Simulation summary

[r2SCAN with HSE06 band edges] NbSn gate on amorphous HfSiO4 (remark: a learned potential made the glass; doubtful): p-type SBH = 4.048 eV
[r2SCAN meta-GGA] HfZr4C4 [I4/m]: modulus of rigidity (G) = 141 GPa, elastic modulus = 340 GPa, Poisson coefficient = 0.20, ρ = 7.54 g cm⁻³, hydrostatic bulk modulus = 191 GPa, A^U = 0.03